La2TlIn (P4/mmm) by r2SCAN => magnetic moment 0.00 μB per formula unit
ReSnAs (C2/m) by r2SCAN+rVV10 => magnetic moment 0.00 μB per formula unit
C5H9EuN2O8 (C2221) by r2SCAN+rVV10 => total spin moment per formula unit 6.0 μB
NaBaIrH6 (F-43m) by PBEsol => total magnetic moment per formula unit 0.00 Bohr magnetons
RbNaPdP2 (Cmcm) by r2SCAN => total spin moment 0.00 μB per formula unit
Ti2Cu3Ga (Cmmm) by PBEsol (remark: another spin order may be lower) => net moment per formula unit 1.67 μB
Fe8Sn (I4/mmm) by PBEsol => total spin moment per formula unit 17.98 μB
LuMgNi2 (Fm-3m) by r2SCAN => total spin moment 0.00 μB/formula unit
Ba5BiIr4O18 (P1) by r2SCAN (remark: the magnetic order is undecided) => total magnetic moment per formula unit 1.00 Bohr magnetons
Hf2FeCu (P4/mmm) by HLE17 => net moment per formula unit 0.42 μB
CsCo2Te2 (I4/mmm) by r2SCAN+rVV10 (remark: the magnetic order is undecided) => total magnetic moment per formula unit 0.00 Bohr magnetons
MnPt9Au2 (P4/mmm) by BEEF-vdW (remark: another spin order may be lower) => net moment 4.74 μB/formula unit
Zn4VN4 (P-43m) by HSE06 (remark: another spin order may be lower) => magnetic moment 1.00 μB per formula unit
rock-salt EuSe (Fm-3m) by vdW-DF2 => net moment 7.0 μB/formula unit
LiRh3Ni2O8 (Cm) by r2SCAN => magnetic moment per formula unit 0.01 μB
BiAl2Se4 (P4/nnc) by HSE06+D3 => magnetic moment 0.00 μB per formula unit
Co2PtNi (Cmmm) by LDA (remark: another spin order may be lower) => magnetic moment 4.47 μB/formula unit
W4MnSi2 (Immm) by r2SCAN => net moment per formula unit 0.00 μB
RaSrI4 (I41/amd) by HSEsol => net moment per formula unit 0.00 μB
Bi2O2(SO3) (Aem2) by r2SCAN => total spin moment per formula unit 0.00 μB
NpF3 (P63/mmc) by r2SCAN => total magnetic moment 4.0 μB/formula unit
FeNi2Nb4As8 (P-4m2) by PBE (remark: another spin order may be lower) => magnetic moment 1.22 μB per formula unit
CsLi2Cl3 (Cmcm) by r2SCAN+rVV10 => total magnetic moment per formula unit 0.00 Bohr magnetons
KPt4As2 (Cmmm) by r2SCAN => net moment per formula unit 0.00 μB
ZnAlAsSe (R3m) by HSE06+D3 => total magnetic moment per formula unit 0.00 μB
BaSrCoO4 (P21/m) by r2SCAN+U => total spin moment per formula unit 0.00 μB
monoclinic MoO2 (P21/c) by r2SCAN+U => magnetic moment 2.00 μB/formula unit
LiZrPdTl (F-43m) by r2SCAN+rVV10 => magnetic moment 0.00 μB per formula unit
IrTaO5 (P2/m) by r2SCAN+rVV10 (remark: the magnetic order is undecided) => magnetic moment 0.3 μB per formula unit
YCo4Ni (P-6m2) by PBE => total magnetic moment 5.89 μB/formula unit
SrPtAl2Si (I4mm) by r2SCAN => magnetic moment 0.00 μB/formula unit
LaCrO3 (Pm-3m) by PBEsol (remark: not the ground state) => total magnetic moment 2.99 μB/formula unit